First-principles data

Within PBE, Mg3V2B10 [Cmmm] is found to have a cell volume V (30 atoms) of 260.4 Å³ and a volume per atom of 8.680 Å³.
scheelite-type LiTbMo2O8 [I-4] was studied in r2SCAN, where its volume of the unit cell (Z = 2) equals 293.3 Å³.
Fe2O3 [R-3c] was studied in PBEsol, where its unit-cell volume (hexagonal axes) equals 252.1 Å³ and its number of formula units Z equals 6.
Within EAM (force field), Mo2W7 [P-3m1] is found to have a unit cell volume (Z = 1) of 143.0 Å³.
Within r2SCAN, LaPdCuAl [R3m] is found to have a conventional cell volume (hexagonal axes) of 247.0 Å³, a number of formula units Z of 3 and a volume per atom of 20.58 Å³.
Within PBEsol, Sr2PdAuIn4 [Amm2] is found to have a conventional cell volume of 390.5 Å³ and a number of atoms in the cell of 16.
Within PBEsol, VTiTaC3 [I4mm] is found to have a cell volume V (12 atoms) of 119.5 Å³ and a volume per atom of 9.960 Å³.
Within PET-OMat-S (machine-learned potential), Hf5MoFe4 [P4/mmm] is found to have a volume of the conventional unit cell (Z = 1) of 159.9 Å³ and a volume per atom of 15.99 Å³.
Mg2Cu3Ga [R-3m] was studied in r2SCAN, where its cell volume (hexagonal axes, 18 atoms) equals 260.8 Å³.
Y4N2Te3 [C2/m] was studied in r2SCAN, where its unit cell volume (Z = 2) equals 474.0 Å³.
Ga2TeS2 [Cc] was studied in HSE06, where its unit cell volume equals 509.0 Å³, its number of atoms in the cell equals 20 and its volume per atom equals 25.45 Å³.
GaAl2H9 [P-3m1] was studied in PBE, where its unit-cell volume equals 124.7 Å³ and its number of atoms in the cell equals 12.
Within r2SCAN, Cs2GeClBr3 [Immm] is found to have a cell volume of 526.1 Å³ and a number of formula units Z of 2.
Within r2SCAN, KNaPa2O6 [R3] is found to have a unit cell volume (hexagonal axes) of 470.4 Å³ and a number of atoms in the cell of 30.
Within r2SCAN, CaSiB5 [P4mm] is found to have a conventional cell volume (7 atoms) of 84.07 Å³ and a volume per atom of 12.01 Å³.
Within PET-MAD-S 1.6+D3(BJ) (machine-learned potential), AuInTe2 [P2_1] is found to have a volume of the unit cell (8 atoms) of 230.8 Å³.
WPd3 [I4/mmm] was studied in PET-OMat-S (machine-learned potential), where its conventional cell volume equals 120.8 Å³, its number of formula units Z equals 2 and its volume per atom equals 15.10 Å³.
Within r2SCAN+rVV10, LiAgTe6 [P1] is found to have a volume of the unit cell (Z = 1) of 236.0 Å³.
Within HSEsol, Ni6CuAgAl4 [I4/mmm] is found to have a unit cell volume of 280.6 Å³ and a number of atoms in the cell of 24.
Ga3Ir(NO2)4(NO3)16 [P1] was studied in r2SCAN, where its unit cell volume equals 1037 Å³ and its number of formula units Z equals 1.
Within PBEsol, NaSrAs [F-43m] is found to have a cell volume (12 atoms) of 364.8 Å³.
Within LDA, Cs2TaNbO6 [R3m] is found to have a unit cell volume (hexagonal axes, 30 atoms) of 416.3 Å³ and a volume per atom of 13.88 Å³.
Within rVV10, ZnO [P4/mmm] is found to have a cell volume V of 28.76 Å³, a number of formula units Z of 1 and a volume per atom of 14.38 Å³.
Within r2SCAN, Zr8V15O52(AsO4) [R3] is found to have a cell volume (hexagonal axes) of 4195 Å³ and a number of formula units Z of 3.
PbHg2Sc3Hf3N5 [P3m1] was studied in PBEsol, where its conventional cell volume equals 207.3 Å³ and its number of formula units Z equals 1.
Within r2SCAN+rVV10, CuRuO4 [Cmmm] is found to have a volume of the unit cell (12 atoms) of 119.6 Å³ and a volume per atom of 9.970 Å³.
Within PBE, BaPb [Cmcm] is found to have a volume of the unit cell (8 atoms) of 339.8 Å³.
Within SevenNet-l3i5+D3(BJ) (machine-learned potential), Sn2Ge5Si [Aem2] is found to have a cell volume of 797.4 Å³ and a number of formula units Z of 4.
Within PBEsol, ZrPdSn [F-43m] is found to have a unit cell volume of 251.3 Å³, a number of formula units Z of 4 and a volume per atom of 20.94 Å³.
Within r2SCAN, ScHfRu2 [Fm-3m] is found to have a unit cell volume of 264.0 Å³ and a number of atoms in the cell of 16.
Within r2SCAN, Na3CaBiO5 [P-1] is found to have a unit cell volume (20 atoms) of 264.4 Å³.
Within r2SCAN, Ba2CaIn2Sb4 [C2/m] is found to have a cell volume V of 621.0 Å³, a number of atoms in the cell of 18 and a volume per atom of 34.50 Å³.